First-principles data

| Formula | Theory | Remark | ε_∞ | Zero-frequency dielectric constant |
|---|---|---|---|---|
| a-GeSbSe (atomic ratio Ge:Sb:Se = 6:34:60) | r²SCAN+rVV10 | a learned potential made the glass | 9.90 | 26.0 |
| amorphous Si50Bi39Hf11 oxide | r²SCAN+rVV10 | a learned potential made the glass | 3.57 | 14.8 |
| amorphous Ta50Ti30Nb20 oxide | r²SCAN+rVV10 | a learned potential made the glass | 4.63 | 23.0 |
| amorphous Al66Si34 oxide | r²SCAN+rVV10 | a learned potential made the glass | 2.60 | 6.78 |
| amorphous Ti10Te90 oxide | r²SCAN+rVV10 | a learned potential made the glass | 4.62 | 27.0 |
| a-Zr–La–O–N (26.1 at.% Zr, 11.2 at.% La, 50.2 at.% O and 12.5 at.% N) | r²SCAN+rVV10 | a learned potential made the glass | 5.18 | 27.8 |
| amorphous Si33Te67 | r²SCAN+rVV10 | a learned potential made the glass | 8.47 | 11.4 |
| amorphous Ge36P11Se53 | r²SCAN+rVV10 | a learned potential made the glass | 8.42 | 14.5 |